First-principles data

PBEsol gives TiCoGe (P-62m) (+3.6% biaxial strain in the (0001) plane) (remark: doubtful: the average over energy may be far from the value at the Fermi level itself, and can even change the other way) a near-Fermi-level density of states (DOS, window half-width ≈ 0.2 eV) of 0.879 states/eV per atom.

r2SCAN predicts that CeIrSb (Pnma) has a PDOS(EF) of cerium 5d orbitals per eV per atom of Ce of 0.38, a PDOS(EF) of cerium 4f orbitals per eV per atom of Ce of 1.96, a PDOS(EF) of iridium 5d orbitals per eV per atom of Ir of 0.39, a PDOS(EF) of antimony 5s orbitals per eV per atom of Sb of 0.021 and a PDOS(EF) of antimony 5p orbitals per eV per atom of Sb of 0.29.

r2SCAN gives LaAuSn (P63/mmc) an average interband ε₂ between 800 and 2500 nm of 31.

r2SCAN gives V5Al2H2 (C2/m) a total magnetic moment per atom of 0.00 μ_B/atom.

r2SCAN gives Sr3CaSn4O12 (Pm) an effective longitudinal optical phonon frequency of 61 meV.

r2SCAN predicts that Ni4Sn3Sb9 (Cm) has a Fermi-level density of states of 0.31 per eV per atom.

HSE12s predicts that CuNbO3 (P21/c) (biaxial ε∥ = +1%, (001) plane) has a lowest photon energy hν with α ≥ 10 μm⁻¹ of 2.472 eV, a reflectance at 589 nm of 25.96 %, a refractive index at a wavelength of 589 nm of 3.078, a k at 589 nm of 0.002, a refractive index at a wavelength of 193 nm of 2.686 and a k at 193 nm of 1.073.

r²SCAN+rVV10 gives AgBiTeSe (P63mc) (remark: without LO-TO splitting) a highest optical phonon frequency at Γ of 191 cm-1.